Calculated properties

r²SCAN + spin-orbit coupling run on Sr2MnNbO6 [I4/m] finished: orbital magnetic moment of manganese with spins along c = -0.026 Bohr magnetons, orbital magnetic moment of manganese with spins along [4 −1 0] = -0.005 Bohr magnetons
r²SCAN run on Ti4NbAu3 [P4/mmm] finished: B0 = 143 GPa
r²SCAN run on CrMnB4 [Immm] finished: avg. Bader vol. (Cr) = 8.3 Å^3, avg. Bader vol. (Mn) = 8.4 Å^3, avg. Bader vol. (B) = 7.7 Å^3
r²SCAN run on Ti9C2N4 [P-3c1] finished: net spin moment = 0.0 Bohr magnetons per atom
r²SCAN+rVV10 with HSE06 band edges run on PrOBr [P4/nmm], Se_Br center (remark: 4f levels left out) finished: (+3/+2) level relative to the valence band maximum = 0.07 eV, (+3/+2) level's depth below the conduction band minimum = 5.46 eV, (+2/+1) level relative to the valence band maximum = 0.34 eV, (+2/+1) level's depth below the conduction band minimum = 5.19 eV, (+1/0) level relative to the valence band maximum = 0.82 eV, (+1/0) level's depth below the conduction band minimum = 4.70 eV
r²SCAN run on Zr3SnO8 [I-42m] finished: enthalpy of formation = -3.2 eV/atom
HSE06 run on A15 Nb3Al [Pm-3n], Ir substituting for Al, 1 in 8 finished: energy of substitution = -1.5 eV
r²SCAN, for the best-conducting or the mean polarisation run on La2OTe4 [Amm2] (remark: above a zero of ε1 at 2.57 eV that is too damped to count) finished: first plasmon energy Ep (best-conducting or mean polarisation) = 14.51 eV
r²SCAN run on Ru3Co5 [Pmm2] finished: DOS near EF (about ±0.2 eV) = 1.001 states/eV per atom, DOS spin polarization near EF = -8.39 %, maximum spin magnetic moment on a single atom = 1.882 Bohr magnetons
HSE06 run on Na2H4Te2O7(001) surface [P-1], outermost layer NaO, subsurface O, from the bulk band edges finished: surface ionization potential = 6.5 eV
r²SCAN+U run on Cr2(PO4)(P2O7) [C2/c] finished: calculated band gap = 0.1 eV
HSE06 run on SrLaAuTe2S(011) surface [Cmcm], outermost layer Au (out of AuTe), subsurface Te (out of AuTe) and S, from the bulk band edges finished: surface ionization potential = 5.5 eV
r²SCAN run on LaYAu2Si2 [P-3m1] finished: mean atoms-in-molecules (AIM) charge on La = 1.63 e, mean atoms-in-molecules (AIM) charge on Y = 1.84 e, mean atoms-in-molecules (AIM) charge on Au = -1.44 e, mean atoms-in-molecules (AIM) charge on Si = -0.30 e
r²SCAN run on Zr3ZnAl3Ge2 [P-62m] finished: avg. Bader vol. (Zr) = 15.7 Å^3, avg. Bader vol. (Zn) = 21.9 Å^3, avg. Bader vol. (Al) = 11.6 Å^3, avg. Bader vol. (Ge) = 26.2 Å^3
r²SCAN run on CaAg2V4O12 [P4/nbm] finished: Fröhlich electron-phonon coupling parameter for holes = 2.99, h⁺ polaron binding energy = 171 meV, h⁺ polaron eff. mass = 5.2 m₀, average longitudinal optical (LO) phonon energy = 55 meV
r²SCAN run on Y12Fe6Al [Im-3] finished: Fe–Fe nearest-neighbor distance = 2.19 angstrom, NN Y–Fe separation = 2.78 angstrom, NN Y–Al separation = 3.45 angstrom
r²SCAN+D3(BJ) run on In2S2Te [R3m], -1.5% [0001] uniaxial strain finished: cell length a = 3.923 angstrom, lattice constant c = 28.07 angstrom, calculated density = 5.611 g/cm³, mean distance to the closest neighbouring atom = 2.712 angstrom, distance from tellurium to the closest atom in its first coordination shell = 2.819 angstrom, longest Te bond length in the first coordination shell = 2.819 angstrom
r²SCAN run on BaCa(HPO4)2 [P21/c] finished: root mean square displacement (RMSD) of H along the crystallographic a axis at 298 K = 0.153 angstrom, root mean square displacement (RMSD) of H along the crystallographic b axis at 298 K = 0.123 angstrom, rms displacement of H along c at 298 K = 0.148 angstrom, root mean square displacement (RMSD) of P along the crystallographic a axis at 298 K = 0.081 angstrom, root mean square displacement (RMSD) of P along the crystallographic b axis at 298 K = 0.078 angstrom, rms displacement of P along c at 298 K = 0.082 angstrom
r²SCAN run on SbRh3 [Pm-3m], -2.4% biaxial strain in the (001) plane finished: lowest optical-branch frequency at the BZ center (negative for an imaginary mode) = 111.9 cm⁻¹
HSE06 run on Lu2ZnSe4 [Pnma] finished: calculated band gap = 2.7 eV
HSEsol run on Ti2ZnSn [P4/mmm] finished: ΘD (elastic) = 437.3 K
r²SCAN+rVV10 with HSE06 band edges run on Y2Se3 [Fddd], N on Se's site, site 32h at 0.12 0.37 0.21, in the growth that favours it most (remark: further charges may be stable) finished: formation energy with the Fermi level at midgap = 1.55 eV
r²SCAN run on HgF2 [Pnma] (remark: doubtful: two programs disagree under PBEsol) finished: calculated band gap = 1.3 eV
r²SCAN+rVV10 run on C12H9O3PSe [R3c] finished: E_above_hull = 379 meV per atom, E_coh = 5.03 eV/atom, calculated density = 1.79 g/cm³